{"compound": "InAl7N8 (indium aluminum nitride)", "space_group": "Cm", "system": "neutral missing aluminum atom, 4b position, fractional coordinates (0.34, 0.25, 0.18), aluminum-rich conditions", "method": "r2SCAN", "defect formation energy without geometry optimisation [eV]": 10.21, "total magnetic moment change ΔM [μ_B]": 3}
{"compound": "Li4La3Ge4 (lithium lanthanum germanide)", "space_group": "Immm", "system": "neutral missing lanthanum atom, 4j site at (0.5, 0, 0.37), La-rich conditions", "method": "r2SCAN", "defect formation energy without geometry optimisation [eV]": 4.80}
{"compound": "Nb5AlSb2 (niobium aluminum antimonide)", "space_group": "I4/mcm", "system": "neutral missing niobium atom, 4b position, fractional coordinates (0, 0.5, 0.25), niobium-rich conditions", "method": "r2SCAN", "defect formation energy without geometry optimisation [eV]": 1.80, "total magnetic moment change ΔM [μ_B]": 0.0}
{"compound": "intermetallic LaNi2In", "space_group": "Pmma", "system": "neutral missing indium atom, In-rich limit", "method": "r2SCAN", "defect formation energy without geometry optimisation [eV]": 2.05, "total magnetic moment change ΔM [μ_B]": 0.0}
{"compound": "W2NiP3", "space_group": "C2/m", "system": "neutral Ni vacancy, site 2a at 0 0 0, Ni-rich", "method": "r2SCAN", "remark": "Another defect let the crystal relax to a form that is 9 meV per atom lower, so the crystal may be unstable, though in a metal so small a gain may come from the sampling of k-points", "defect formation energy without geometry optimisation [eV]": 0.63, "total magnetic moment change ΔM [μ_B]": 0.0}